DFT results

We ran rev-vdW-DF2 on B2NSb (P-6m2, No. 187) and found that its unit cell volume is 72.03 Å³ and its number of formula units Z is 1.
We ran r2SCAN on RuZn2Cu4 (R3m, No. 160) and found that its unit cell volume (hexagonal axes) is 263.0 Å³ and its number of atoms in the cell is 21.
We ran PBE+D3 on YAu2 (I4/mmm, No. 139) and found that its unit cell volume (Z = 2) is 122.5 Å³ and its volume per atom is 20.41 Å³.
We ran CHGNet 0.3.0 (machine-learned potential) on TaMoNbWN4 (Pmm2, No. 25) and found that its unit cell volume is 84.75 Å³, its number of atoms in the cell is 8 and its volume per atom is 10.59 Å³.
We ran B3LYP on tiemannite (HgSe) and found that its unit cell volume (Z = 4) is 250.6 Å³.
We ran SCAN+rVV10 on La3InO (P4/mmm) and found that its unit cell volume (Z = 1) is 128.1 Å³.
We ran RPBE on Ge3C (P63mc, No. 186) and found that its unit cell volume is 147.7 Å³ and its number of formula units Z is 2.
When Mg6InSn (P4/mmm, No. 123) is calculated with LDA, the unit cell volume is 175.7 Å³ and the number of formula units Z is 1.
When α-Fe is calculated with PBE, the unit cell volume (2 atoms) is 23.01 Å³.
We ran r2SCAN on Ca2Pd2TeSeO12 (C2) and found that its unit cell volume is 450.6 Å³, its number of atoms in the cell is 36 and its volume per atom is 12.52 Å³.
We ran BEEF-vdW on half-Heusler TiCoSn and found that its unit cell volume is 213.4 Å³, its number of formula units Z is 4 and its volume per atom is 17.78 Å³.
When B6AlSb7 (R3, No. 146) is calculated with SevenNet-l3i5 (machine-learned potential), the unit cell volume (hexagonal axes, Z = 3) is 838.9 Å³ and the volume per atom is 19.97 Å³.
We ran PET-OMat-S (machine-learned potential) on Ca2Pd3Si (R-3m, No. 166) and found that its unit cell volume (hexagonal axes, 18 atoms) is 334.1 Å³.
When Ba3Sr3Pb2SbGe3 (C2, No. 5) is calculated with PBEsol, the unit cell volume (Z = 2) is 802.2 Å³.
We ran WC on K2CoPtF6 (P4/mmm, No. 123) and found that its unit cell volume (Z = 1) is 147.6 Å³.
When PdPt5Cu2 (I4/mmm, No. 139) is calculated with r²SCAN+SOC, the unit cell volume is 229.1 Å³ and the number of formula units Z is 2.
We ran PBE on K3Cu3As2 (R-3m, No. 166) and found that its unit cell volume (hexagonal axes, 24 atoms) is 610.6 Å³.
We ran PBEsol on Ga5PAs2Sb2 (R3m, No. 160) and found that its unit cell volume (hexagonal axes) is 733.4 Å³ and its number of atoms in the cell is 30.
When CsNaSr2Cl6 (R3, No. 146) is calculated with r²SCAN+rVV10, the unit cell volume (hexagonal axes, 30 atoms) is 967.5 Å³.
When Hg2SSe (Pmc21, No. 26) is calculated with PBEsol, the unit cell volume is 217.9 Å³ and the number of atoms in the cell is 8.
When Mg2ZnCdSe4 (I-4) is calculated with MACE-MPA-0 (machine-learned potential), the unit cell volume is 431.3 Å³ and the number of formula units Z is 2.
We ran PET-OMat-S (machine-learned potential) on wurtzite MgS and found that its unit cell volume is 92.32 Å³ and its number of formula units Z is 2.
We ran r2SCAN on NbO (Pm-3m, No. 221) and found that its unit cell volume is 75.00 Å³ and its number of atoms in the cell is 6.
When FeSbO2 (R-3m, No. 166) is calculated with r²SCAN+U, the unit cell volume (hexagonal axes, Z = 3) is 165.1 Å³.
When KScSeTe (R3m, No. 160) is calculated with TM, the unit cell volume (hexagonal axes, 12 atoms) is 342.1 Å³ and the volume per atom is 28.51 Å³.
When YCo2Zn (R3m) is calculated with SevenNet-l3i5 (machine-learned potential), the unit cell volume (hexagonal axes) is 202.6 Å³ and the number of formula units Z is 3.
We ran r2SCAN on Li4PtHgGe2 (R3m) and found that its unit cell volume (hexagonal axes) is 358.1 Å³, its number of formula units Z is 3 and its volume per atom is 14.92 Å³.
When Rb5OCl3 (P4/mmm, No. 123) is calculated with r2SCAN, the unit cell volume (Z = 1) is 324.3 Å³.
When Co3TlAl2 (P4/mmm, No. 123) is calculated with HSE06, the unit cell volume is 75.89 Å³, the number of formula units Z is 1 and the volume per atom is 12.65 Å³.
We ran LDA on ZrSnSe4 (P2/m, No. 10) and found that its unit cell volume (6 atoms) is 146.6 Å³.
When cubic antiperovskite Ca3SnO is calculated with PET-MAD-S 1.6 (machine-learned potential), the unit cell volume (Z = 1) is 112.0 Å³.
When BaRh2B2 (I4/mmm, No. 139) is calculated with PBEsol, the unit cell volume (10 atoms) is 169.7 Å³.